Compound & Symmetry & Case & Functional & Remark & Result \\
\hline
Zr$_6$InSb$_2$ & P$\bar{6}$2m & - & r²SCAN & - & Fermi-level density of states g(E$_F$) in the presence of SOC 0.32 per eV per atom \\
ferric niobate & Pnc2 & - & HSE06 & - & largest sphere-integrated Fe moment magnitude 4.04 μ_B \\
PtSiS & Pca21 & - & r²SCAN & - & computed energy gap 1.45 eV \\
Y2In3Sn3 & Pmmm & - & r²SCAN & metallic, and in good metals electrons carry most of the heat & bulk/shear modulus ratio 3.23; speed of longitudinal sound waves 3.49 km s⁻¹; v$_t$ 1.63 km s⁻¹; mean acoustic wave velocity 1.84 km s⁻¹; θ$_{Debye}$ 186 K; theoretical minimum κ$_L$ 0.44 W/(m·K) \\
Mg$_2$Pd$_2$Pt$_4$B & I4/mmm & - & r²SCAN & - & R(450 nm) 58 %; R(550 nm) 63 %; R(633 nm) 68 %; R(650 nm) 68 % \\
Ca$_2$Ag$_3$Cl$_8$ & C2/m & - & r²SCAN+rVV10 shifted to the HSE06 gap & - & computed absorption onset relative to the band gap 0.01 eV; direct-transition absorption onset at α = 10 × 10⁴ cm⁻¹ 0.65 eV; 589 nm absorption coefficient due to k-conserving transitions 9.9 per μm; η$_{max}$ of an ideal 0.5 μm thick solar cell (direct transitions only) 18.5 % \\
KFe6GeTe2Se6 & Imm2 & - & r²SCAN & - & formation energy from the elements -0.39 eV/atom \\
Ba$_2$InF$_8$ & C2/m & - & HSE06 & - & computed energy gap 1.89 eV \\
Cu$_2$RhTeO$_6$ & P$\bar{1}$ & - & r²SCAN & - & elastic constant C$_{44}$ 44.5 GPa; elastic constant C$_{55}$ 49.3 GPa; elastic constant C$_{66}$ 36.9 GPa; elastic constant C$_{14}$ -0.9 GPa; elastic constant C$_{15}$ 1.0 GPa; elastic constant C$_{16}$ -14.9 GPa \\
MgGe$_4$O$_9$ & C2 & - & HISS & - & minimum optical phonon frequency ω$_{min}$ at the Γ point (imaginary modes negative) -106.7 cm-1 \\
Y$_3$Ni$_4$ & Cmcm & - & r²SCAN & - & bulk resistivity times mean free path along the axis where the product is largest 53.8 ×10⁻¹⁶ Ω m² \\
V$_2$Se$_3$ & Cm & point defect Mn$_\text{V}$ (site 2 of 3), 1 in every 12 substituted & vdW-DF2 & - & total spin magnetic moment of the cell 26 μ_B; largest on-site spin moment 4.067 μ_B \\
LaMnO$_4$ & I4$_1$/amd & at T = 600 K & r²SCAN+U & - & 50% thermal conductivity accumulation frequency 62 cm-1; 90% thermal conductivity accumulation frequency 163 cm-1 \\
Tl2Zn3RuF12 & R-3m, #166 & - & r²SCAN & - & principal component of the electric field gradient at the ruthenium site -24.5 ×10²¹ V/m²; (V$_{xx}$ − V$_{yy}$)/V$_{zz}$ at the Ru site 0.00; Ru NQCC (absolute value) 272 MHz; highest pure quadrupole resonance frequency of ruthenium 81.7 MHz \\
MgTiAgAu & F$\bar{4}$3m & - & r²SCAN & - & R(450 nm) 41 %; R(550 nm) 47 %; R(633 nm) 49 %; R(650 nm) 49 % \\
HgNb6S8 & P-3 & - & r²SCAN & - & formation energy from the elements -1.21 eV/atom \\